Computed values

[DFT-r2SCAN] Eu3ClF6 (P63/m): unit-cell volume = 328.0 Å³, number of formula units Z = 2, volume per atom = 16.40 Å³
[r2SCANh] Sr4SiTeSe (I212121): conventional cell volume = 915.0 Å³, number of atoms in the cell = 28